{"compound": "ordered Ge₁.₅Si₁.₅N₄", "space_group": "Pm", "method": "MACE-MPA-0 (machine-learned potential)", "volume of the conventional unit cell [Å³]": 162.3, "number of atoms in the cell": 14}
{"compound": "NiTiS₃ (nickel titanium sulfide)", "space_group": "C2/m", "method": "r²SCAN", "cell volume (20 atoms) [Å³]": 343.4, "volume per atom [Å³]": 17.17}
{"compound": "Ca5Sn2", "space_group": "Cccm", "method": "r²SCAN", "unit-cell volume (Z = 4) [Å³]": 911.1, "volume per atom [Å³]": 32.54}
{"compound": "Zn₂HfGeO₆", "space_group": "R3", "method": "GGA-PBEsol", "volume of the conventional unit cell (hexagonal axes, 30 atoms) [Å³]": 316.0}
{"compound": "LaIrGe3", "space_group": "I4mm", "method": "rSCAN", "cell volume [Å³]": 199.9, "number of atoms in the cell": 10}
{"compound": "Y₅GeTe₄", "space_group": "I4/m", "method": "GGA-PBEsol", "unit cell volume [Å³]": 549.5, "number of atoms in the cell": 20}
{"compound": "Ca23CrSn4O32", "space_group": "P2/m", "method": "r²SCANh", "unit cell volume (60 atoms) [Å³]": 852.0}
{"compound": "B2 TiRu", "space_group": "Pm-3m", "method": "GGA-PBEsol", "unit cell volume [Å³]": 28.25, "number of formula units Z": 1, "volume per atom [Å³]": 14.13}
{"compound": "ordered GdCoSi₂.₅Ge₀.₅", "space_group": "Amm2", "method": "HISS", "unit-cell volume (20 atoms) [Å³]": 310.9}
{"compound": "Hg3S2Se", "space_group": "Cm", "method": "vdW-DF2", "conventional cell volume (24 atoms) [Å³]": 736.6, "volume per atom [Å³]": 30.69}
{"compound": "K₂(BF₄)Cl", "space_group": "P-4m2", "method": "r²SCAN", "conventional cell volume (8 atoms) [Å³]": 150.6}
{"compound": "Mo₄CoIr₃ intermetallic", "space_group": "Pmm2", "method": "r²SCAN", "cell volume V (8 atoms) [Å³]": 114.8}